SOGGA predicts that trigonal NbMn3Ga2C2 (space group #156) (spin-unpolarized) (remark: doubtful: it includes the strain energy of another functional's geometry) has an energy difference ΔE with respect to the ferromagnetically initialised state of 119.6 meV per Mn atom.